Computed values

DFT-r2SCAN predicts that RbAlC2O6 in R-3 (remark: doubtful) has a reciprocal of the direction-averaged inverse hole effective mass of 4.152 mₑ.

DFT-r2SCAN gives Ba2SrB2O6 in No. 166 (remark: doubtful) a reciprocal of the direction-averaged inverse hole effective mass of 1.771 mₑ.

AM05+U predicts that CdZn3S2Se2 in R3m has a reciprocal of the direction-averaged inverse hole effective mass of 0.387 mₑ.

rev-vdW-DF2 gives InGa5Te3Se3 in No. 8 ((001) in-plane biaxial strain of -0.5%) a reciprocal of the direction-averaged inverse hole effective mass of 0.271 mₑ.

DFT-r2SCAN predicts that CaZrTi2O7 in No. 5 has a reciprocal of the direction-averaged inverse hole effective mass of 2.224 mₑ.

r2SCAN+rVV10 gives magnesium scandium selenide in No. 166 a reciprocal of the direction-averaged inverse hole effective mass of 1.155 mₑ.

rev-vdW-DF2 predicts that C2HgN2 in No. 122 (shear strain of +3% between the [110] and [001] directions) (remark: doubtful: it relaxed to a cell whose proportions differ from the given one's by over 8%) has a reciprocal of the direction-averaged inverse hole effective mass of 2.076 mₑ, an energy difference ΔE with respect to the unstrained lattice of 0.183 meV atom⁻¹ and a stress in shear of 0.114 GPa.

M11-L gives SrSbO3 in C2/m (remark: doubtful) a reciprocal of the direction-averaged inverse hole effective mass of 0.963 mₑ.

LMBJ gives In2HfZrF10 in Cm (remark: doubtful) a reciprocal of the direction-averaged inverse hole effective mass of 1.742 mₑ.

DFT-r2SCAN predicts that Mg4HgPbSe4Te2 in Cm (-1.5% biaxial strain in the (010) plane) has a reciprocal of the direction-averaged inverse hole effective mass of 1.307 mₑ, an energy difference ΔE with respect to the unstrained lattice of 1.808 meV atom⁻¹ and an average in-plane stress (tensile positive) of -0.602 GPa.

r2SCAN-L gives Cs4BiAsSb4 in Fmm2 a reciprocal of the direction-averaged inverse hole effective mass of 0.518 mₑ.

EV93 predicts that Cs2SiS3 in C2/m (+2% uniaxial strain along [100]) (remark: doubtful) has a reciprocal of the direction-averaged inverse hole effective mass of 2.922 mₑ.

optB88-vdW predicts that CdI2-type nickel dioxide ([1-100] axis strained by +1.6%, remaining dimensions unchanged) (remark: doubtful: it relaxed to a cell whose proportions differ from the given one's by over 8%) has a reciprocal of the direction-averaged inverse hole effective mass of 3.201 mₑ, an energy difference ΔE with respect to the unstrained lattice of 2.717 meV atom⁻¹ and a σ (uniaxial, tension positive) of 5.452 GPa.

HLE17 predicts that P2Te2S in No. 166 has a reciprocal of the direction-averaged inverse hole effective mass of 0.316 mₑ.

DFT-r2SCAN predicts that RbTaI6 in No. 166 (remark: doubtful: it relaxed to a cell whose proportions differ from the given one's by over 8%) has a reciprocal of the direction-averaged inverse hole effective mass of 1.029 mₑ.

mBJ gives AuBO2 in No. 9 a reciprocal of the direction-averaged inverse hole effective mass of 0.762 mₑ.

HSE06+D3 gives carbon dioxide in No. 60 (remark: doubtful) a reciprocal of the direction-averaged inverse hole effective mass of 3.505 mₑ.

DFT-r2SCAN gives C8H8O2Se2 in No. 2 (remark: doubtful) a reciprocal of the direction-averaged inverse hole effective mass of 3.897 mₑ.

DFT-r2SCAN predicts that Li2PdH6 in No. 225 has a reciprocal of the direction-averaged inverse hole effective mass of 0.623 mₑ.

DFT-r2SCAN gives KInRuH6 in P312 (remark: doubtful) a reciprocal of the direction-averaged inverse hole effective mass of 4.036 mₑ.

BLYP gives lithium pertechnetate in No. 63 a reciprocal of the direction-averaged inverse hole effective mass of 3.213 mₑ.

DFT-HSE06 predicts that CsSbTe2 in No. 160 (shear strain of +2.4% between the [0001] and [11-20] directions) (remark: doubtful) has a reciprocal of the direction-averaged inverse hole effective mass of 1.294 mₑ.

DFT-PBEsol predicts that Mg2SbN3 in No. 15 has a reciprocal of the direction-averaged inverse hole effective mass of 0.538 mₑ, an arithmetic mean of the Voigt and Reuss shear moduli of 66.06 GPa, a Young's modulus (Voigt–Reuss–Hill average) of 169.4 GPa, a VRH Poisson's ratio of 0.282 and a longitudinal wave velocity of the polycrystalline aggregate of 6.862 km/s.

TASK predicts that Mg4AlNbO8 in No. 216 has a reciprocal of the direction-averaged inverse hole effective mass of 1.927 mₑ.